## Cu3AlTi [#166], R-3m order with 57% unlike pairs
PBEsol+DMFT results
maximum long-time d-shell magnetic moment in the paramagnetic phase: 0.476 Bohr magnetons
largest instantaneous d-shell moment m_inst: 1.716 Bohr magnetons
mass enhancement factor: 1.320

## Pt2SbTe2 [#194]
r²SCAN+rVV10 results
Pt 5d partial density of states at the Fermi level per eV per Pt atom: 0.25
Sb 5s partial density of states at the Fermi level per eV per Sb atom: 0.027
Sb 5p partial density of states at the Fermi level per eV per Sb atom: 0.18
Te 5s partial density of states at the Fermi level per eV per Te atom: 0.017
Te 5p partial density of states at the Fermi level per eV per Te atom: 0.42

## Sc2InIO8 [Cmmm]
r²SCAN results
energy separation ΔE to the next valence band: 0.69 eV

## Pb2AlZr5 [#15]
v2-sregTM results
average DOS within approximately ±0.4 eV of the Fermi level: 0.951 states/eV per atom

## gallium(III) arsenide [#136], (100) slab, 17.3 Å film
HSE06 results
calculated lowest direct band-gap energy E_dir: 1.643 eV
experiment: bulk GaAs (cubic, F-43m): band gap = 1.4 eV (298 K)

## GaPAs (10.7% As) [#186], statistically disordered mixed crystal
HSE06 results
calculated E_gap with SO coupling: 2.04 eV

## Sn3ZnNi4La2 [#115]
r²SCAN results
width of the hyperbolic region: 0.00 eV
average interband dielectric loss factor ε″ over the 800–2500 nm band: 27

## Bi2CaSiO6 [#146]
LMBJ results
calculated band gap: 3.94 eV

## CsRb2KH4 [P4/mmm], -4.5% biaxial strain in the (001) plane
r²SCAN results
strain energy Es: 12.39 meV atom⁻¹
average in-plane stress (tensile positive): -1.779 GPa

## 9R-barium ruthenium trioxide [#166]
PBEsol results
modulus of rigidity (G): 45 GPa
Young's modulus: 121 GPa

## GaScS3 [#62]
r²SCAN results
maximum phonon wavenumber: 415 cm-1
highest Γ-point LO phonon wavenumber: 415 cm-1
DOS-weighted average phonon frequency ωav: 229 cm-1
first-moment Debye temperature: 440 K
width of the largest phonon bandgap: 0 cm-1
ZPE: 42.7 meV atom⁻¹

## HgPtVLi [#216]
optB88-vdW results
lowest q = 0 optical phonon frequency ν_opt (minus sign if imaginary): 142.2 cm-1